Computed values

formula	symmetry	system	theory	result
MgPdP	No. 216	-	r2SCAN	net magnetic moment 0.0 μB per atom
V6CoSn	No. 200	-	r2SCAN	largest spin moment within a sphere 1.34 μB
Pt2Te3	No. 12	Li(Pt) center (next to 3 Pt and 3 Te), substituted fraction x = 1/12	rVV10	density of states within about 0.4 eV of the Fermi level 0.411 states/eV per atom
CoInF6	No. 2	-	r²SCAN+U	rms displacement along one axis at 0 K (Co) 0.040 Å; rms displacement along one axis at 0 K (In) 0.037 Å; rms displacement along one axis at 0 K (F) 0.066 Å